Simulation summary

We ran r²SCAN+U on Pu(PO$_{4}$)F (space group Pnma) and found that its Pu atomic magnetic moment μ(Pu) is 3.54 Bohr magnetons.
We ran r²SCAN+rVV10 on CrTeI (space group Pmmn) and found that its Cr atomic magnetic moment μ(Cr) is 3.17 Bohr magnetons, its Te atomic magnetic moment μ(Te) is -0.22 Bohr magnetons and its I atomic magnetic moment μ(I) is -0.05 Bohr magnetons.
When Zr$_{6}$CoGa$_{2}$ (space group P$\bar{6}$2m) is calculated with r²SCAN, the Co atomic magnetic moment μ(Co) is 0.11 Bohr magnetons.
When Cs$_{2}$AcUS$_{4}$ (space group P2/m) is calculated with r²SCAN+rVV10, the U atomic magnetic moment μ(U) is 2.62 Bohr magnetons.
When CmIr3P (space group I4mm) is calculated with r²SCAN, the local magnetic moment on Cm is 6.72 Bohr magnetons.
When U4PuO10 (space group R-3m) is calculated with r²SCAN+U, the Pu atomic magnetic moment μ(Pu) is 4.01 Bohr magnetons.
We ran r²SCAN on Ni$_{3}$Pt (space group Pmm2) and found that its Pt atomic magnetic moment μ(Pt) is 0.36 Bohr magnetons.
When TlPb2OsO6 (space group P21/c) is calculated with r²SCAN, the Os atomic magnetic moment μ(Os) is 0.47 Bohr magnetons.
When K$_{3}$Cu$_{2}$NiBr$_{9}$ (space group P$\bar{3}$m1) is calculated with r²SCAN+U+rVV10, the Cu atomic magnetic moment μ(Cu) is -0.41 Bohr magnetons and the Ni atomic magnetic moment μ(Ni) is 1.50 Bohr magnetons.
When Fe$_{14}$NiRh (space group Cmmm) is calculated with r²SCAN, the Ni atomic magnetic moment μ(Ni) is 1.06 Bohr magnetons and the Rh atomic magnetic moment μ(Rh) is 0.93 Bohr magnetons.
We ran r²SCAN on Fe2Co (space group P-3m1) and found that its Fe atomic magnetic moment μ(Fe) is 2.84 Bohr magnetons and its Co atomic magnetic moment μ(Co) is 2.03 Bohr magnetons.
We ran r²SCAN+rVV10 on Bi$_{4}$VTe$_{7}$ (space group P$\bar{3}$m1) and found that its V atomic magnetic moment μ(V) is 2.71 Bohr magnetons.
We ran r²SCAN on VFeIrPt (space group Pmmm) and found that its V atomic magnetic moment μ(V) is -1.58 Bohr magnetons, its Fe atomic magnetic moment μ(Fe) is 3.10 Bohr magnetons, its Ir atomic magnetic moment μ(Ir) is 0.37 Bohr magnetons and its Pt atomic magnetic moment μ(Pt) is 0.15 Bohr magnetons.
We ran r²SCAN on La2Fe25P12 (space group Pbam) and found that its La atomic magnetic moment μ(La) is -0.04 Bohr magnetons.
When Ca$_{4}$P (space group Pm$\bar{3}$m) is calculated with r²SCAN+rVV10, the P atomic magnetic moment μ(P) is 0.05 Bohr magnetons.
When Na$_{4}$Pd$_{3}$IrO$_{8}$ (space group C2/m) is calculated with r²SCAN, the Ir atomic magnetic moment μ(Ir) is 0.44 Bohr magnetons.